DFT results

At the r2SCAN level, V2Mn [Cmcm] shows a Re(ε) at 633 nm of 1.6 and a dielectric loss factor ε″ at 633 nm wavelength of 31.
At the r2SCAN level, CaHfCu2 [P4/mmm] shows a Re(ε) at 633 nm of -0.54 and a dielectric loss factor ε″ at 633 nm wavelength of 13.
According to r2SCAN, Y2Ir5B2 [R-3m] has a Re(ε) at 633 nm of 3.5 and a dielectric loss factor ε″ at 633 nm wavelength of 27.
According to r²SCAN+rVV10, RbBaAg2Te4 [I4mm] has a Re(ε) at 633 nm of 1.5 and a dielectric loss factor ε″ at 633 nm wavelength of 0.71.